Calculated properties

r²SCAN run on W2Au10Zn3Pd (Amm2) finished: cell volume V (32 atoms) = 527.9 Å³
optB88-vdW run on diamond cubic Si (Fd-3m) finished: cell volume V = 163.6 Å³, number of atoms in the cell = 8
MACE-MPA-0 (machine-learned potential) run on orthorhombic cadmium gallate (Imma, No. 74) finished: cell volume V (28 atoms) = 331.9 Å³, volume per atom = 11.85 Å³
PET-OMat-S (machine-learned potential) run on trigonal Pb2ZnSeTe2 (P3m1, No. 156) finished: cell volume V (Z = 1) = 187.6 Å³, volume per atom = 31.27 Å³
r²SCAN run on cubic Laves phase NbCr2 finished: cell volume V (Z = 8) = 328.1 Å³
r²SCAN+D4 run on Y5ZrN4F4 (P2/m) finished: cell volume V (14 atoms) = 191.8 Å³
r²SCAN+rVV10 run on tetragonal ScGeSe (P4/nmm, No. 129) finished: cell volume V (6 atoms) = 116.3 Å³, volume per atom = 19.38 Å³
PBEsol run on InBP2 (P3m1) finished: cell volume V (Z = 1) = 70.83 Å³
PBEsol run on rhombohedral KNa2Au3SbAs (R3m, No. 160) finished: cell volume V (hexagonal axes, Z = 3) = 588.6 Å³, volume per atom = 24.52 Å³
MS1 run on monoclinic Ca2LaInS4 (P2/m, No. 10) finished: cell volume V = 207.9 Å³, number of formula units Z = 1, volume per atom = 25.99 Å³
BEEF-vdW run on TiMoWAl (P4mm) finished: cell volume V (Z = 1) = 63.63 Å³, volume per atom = 15.91 Å³
SevenNet-0 (machine-learned potential) run on monoclinic Ca2ScIn3O8 (Cm, No. 8) finished: cell volume V = 360.5 Å³, number of formula units Z = 2
r²SCAN run on orthorhombic GdAu3 (Pmmn, No. 59) finished: cell volume V (8 atoms) = 162.3 Å³
r²SCAN run on MnRh6In5 (Cmmm) finished: cell volume V = 385.4 Å³, number of atoms in the cell = 24
rev-vdW-DF2 run on r-BN (R3m) finished: cell volume V (hexagonal axes, 6 atoms) = 53.02 Å³, volume per atom = 8.836 Å³
PBEsol run on tetragonal Rb5NaSOTe (P4mm, No. 99) finished: cell volume V (9 atoms) = 368.5 Å³
PBE run on trigonal Cd4Hg2SSe5 (P3m1, No. 156) finished: cell volume V (12 atoms) = 352.5 Å³, volume per atom = 29.38 Å³
LDA run on monoclinic SiGe5N8 (Pm, No. 6) finished: cell volume V = 167.6 Å³, number of formula units Z = 1, volume per atom = 11.97 Å³
PET-OMat-S (machine-learned potential) run on RbPbI3 (I4/mcm) finished: cell volume V = 982.3 Å³, number of formula units Z = 4
r²SCAN+rVV10 run on cubic Ca3AsBr3 (Pm-3m, No. 221) finished: cell volume V = 204.2 Å³, number of atoms in the cell = 7
r²SCAN+rVV10 run on triclinic C15H12Br2O3 (P-1, No. 2) finished: cell volume V (Z = 2) = 685.4 Å³
r²SCAN run on tetragonal Ba4Zr3TiO12 (I4mm, No. 107) finished: cell volume V = 573.6 Å³, number of formula units Z = 2, volume per atom = 14.34 Å³
GFN1-xTB (tight binding) run on Ag2Cl3 (R-3c) finished: cell volume V (hexagonal axes) = 702.8 Å³, number of formula units Z = 6
r²SCAN run on trigonal MgHgZn2S4 (P3m1, No. 156) finished: cell volume V (8 atoms) = 174.9 Å³
r²SCAN run on cubic Sr3Rh4Sn4 (I-43m, No. 217) finished: cell volume V = 533.5 Å³, number of formula units Z = 2
LDA run on monoclinic Ce2Co2Si3Ge3 (C2, No. 5) finished: cell volume V = 325.6 Å³, number of formula units Z = 2
HSE06 run on cubic MgAl2Se4 (Fd-3m, No. 227) finished: cell volume V = 1241 Å³, number of atoms in the cell = 56
PBEsol run on orthorhombic tantalum hemicarbide (Pnnm, No. 58) finished: cell volume V (Z = 2) = 81.39 Å³
PET-OMat-S+D3(BJ) (machine-learned potential) run on stannite copper cadmium germanium sulfide finished: cell volume V = 311.4 Å³, number of formula units Z = 2
PBE run on Rb2Mn3Cl12 (P-4) finished: cell volume V = 501.2 Å³, number of formula units Z = 1, volume per atom = 29.48 Å³
r²SCAN run on rhombohedral Mg2Fe3As (R-3m, No. 166) finished: cell volume V (hexagonal axes, 18 atoms) = 261.7 Å³, volume per atom = 14.54 Å³
PBEsol run on delafossite InCuO2 (R-3m, No. 166) finished: cell volume V (hexagonal axes) = 163.6 Å³, number of atoms in the cell = 12